First-principles data

[r2SCAN meta-GGA] V11Fe (Immm): log moment slope with log volume = 12.1, hydrostatic bulk modulus = 144 GPa
[r2SCAN meta-GGA] MnAl6 (Cmcm): log moment slope with log volume = 5.66, hydrostatic bulk modulus = 91.0 GPa
[r2SCAN meta-GGA] Ni17S18 (R-3m): log moment slope with log volume = 1.06, hydrostatic bulk modulus = 108 GPa
[r2SCAN meta-GGA] Ba5In2 (Ibam): log moment slope with log volume = 5.20, hydrostatic bulk modulus = 15.7 GPa
[r2SCAN meta-GGA] Hf2NbGa2 (P4/mbm): log moment slope with log volume = 11.0, hydrostatic bulk modulus = 136 GPa
[r2SCAN meta-GGA] YCu2F6 (C2/m): log moment slope with log volume = 0.06, hydrostatic bulk modulus = 59.9 GPa
[r2SCAN meta-GGA] Ba3Sr3NbO8 (R-3m): log moment slope with log volume = 4.17, hydrostatic bulk modulus = 75.6 GPa
[r2SCAN meta-GGA] Ce2CdO2Se2 (P42/nmc): log moment slope with log volume = 0.06, hydrostatic bulk modulus = 67.4 GPa
[r2SCAN meta-GGA] GaCr2V2Se8 (Imm2): log moment slope with log volume = 0.38, hydrostatic bulk modulus = 59.2 GPa
[r2SCAN meta-GGA] Cu3Se2F2 (P21/c): log moment slope with log volume = 0.72, hydrostatic bulk modulus = 27.7 GPa
[r2SCAN meta-GGA] Fe3ZnC (R-3m): log moment slope with log volume = 0.86, hydrostatic bulk modulus = 160 GPa
[r2SCAN meta-GGA] La3AgZn2 (P4/mmm): log moment slope with log volume = -0.87, hydrostatic bulk modulus = 50.6 GPa
[r2SCAN meta-GGA] BaRh4B (P6/mmm): log moment slope with log volume = 8.12, hydrostatic bulk modulus = 152 GPa
[r2SCAN meta-GGA] MoPd5Ag2 (I4/mmm): log moment slope with log volume = 3.25, hydrostatic bulk modulus = 165 GPa
[r2SCAN meta-GGA] Co2AuAl3 (P4/mmm): log moment slope with log volume = 1.39, hydrostatic bulk modulus = 163 GPa
[r2SCAN meta-GGA] Y3ZnGa3 (C2/m): log moment slope with log volume = 0.21, hydrostatic bulk modulus = 75.6 GPa
[r2SCAN meta-GGA] CaBe2Ge2-type GdIr2Si2: log moment slope with log volume = 0.03, hydrostatic bulk modulus = 191 GPa
[r2SCAN meta-GGA] Fe3Ni (P4/mmm): log moment slope with log volume = 0.51, hydrostatic bulk modulus = 182 GPa
[r2SCAN meta-GGA] K2CuF4 (I4/mmm): log moment slope with log volume = -0.05, hydrostatic bulk modulus = 47.6 GPa; vs lab value: K2CuF4 (tetragonal): bulk modulus 37.63 GPa (298 K, adiabatic, Hill average of measured single-crystal constants, Brillouin scattering)
[r2SCAN meta-GGA] Yb5Pb3 (P63/mcm): log moment slope with log volume = -0.73, hydrostatic bulk modulus = 39.1 GPa
[r2SCAN meta-GGA] Fe15GaGe4 (P4/mmm): log moment slope with log volume = 0.64, hydrostatic bulk modulus = 163 GPa
[r2SCAN meta-GGA] Mn3Co3Si2 (R3m): log moment slope with log volume = 1.58, hydrostatic bulk modulus = 165 GPa
[r2SCAN meta-GGA] Zr3Co2Ir (Cmmm): log moment slope with log volume = 1.47, hydrostatic bulk modulus = 157 GPa
[r2SCAN meta-GGA] LaY2Ga (P4/mmm): log moment slope with log volume = 0.91, hydrostatic bulk modulus = 44.1 GPa
[r2SCAN meta-GGA] EuNi2Sb2 (I4/mmm): log moment slope with log volume = 0.02, hydrostatic bulk modulus = 80.2 GPa
[r2SCAN meta-GGA] ordered Ba0.5Sr1.5In (Pmc21): log moment slope with log volume = 0.83, hydrostatic bulk modulus = 18.8 GPa
[r2SCAN meta-GGA] MgHf2ZrIr4 (R-3m): log moment slope with log volume = 4.08, hydrostatic bulk modulus = 195 GPa
[r2SCAN meta-GGA] Y3CoAl (C2/m): log moment slope with log volume = 2.99, hydrostatic bulk modulus = 49.2 GPa
[r2SCAN meta-GGA] Cr3MnB4 (Pmm2): log moment slope with log volume = 3.85, hydrostatic bulk modulus = 269 GPa
[r2SCAN meta-GGA] Gd3Co3Ga (Cmcm): log moment slope with log volume = 0.33, hydrostatic bulk modulus = 73.9 GPa
[r2SCAN meta-GGA] Sr8Ir2In (C2/m): log moment slope with log volume = -0.07, hydrostatic bulk modulus = 25.7 GPa
[r2SCAN+rVV10] La2CoS (Cmcm): log moment slope with log volume = 0.94, hydrostatic bulk modulus = 57.9 GPa